First-principles data

formula, symmetry, method, unit cell volume [Å³], number of formula units Z, volume per atom [Å³]
Zr-Au-Cu compound Zr2AuCu, "Cmmm, No. 65", r2SCAN, 147.9, 2, 18.48
Ruddlesden-Popper Ba3Zr2S7, "P4_2/mnm, No. 136", r²SCAN+rVV10, 1277, 4, 26.60